At the SevenNet-0 (machine-learned potential) level, Ba1 Na4 Y4 [I4/mmm] shows a unit-cell volume (Z = 2) of 639.2 Å³.